Computed values

## Hf2Mo2C3 (space group C2/m)
r2SCAN meta-GGA results
V/N: 12.7 Å^3/atom

## SrCoZn (space group Imma, orthorhombic)
r2SCAN meta-GGA results
V/N: 19.9 Å^3/atom

## Ca10Ge16B6O51 (space group Pba2, orthorhombic)
revPBE results
V/N: 12.0 Å^3/atom

## Sr2MgGa2 (space group C2/m)
r2SCAN meta-GGA results
V/N: 28.7 Å^3/atom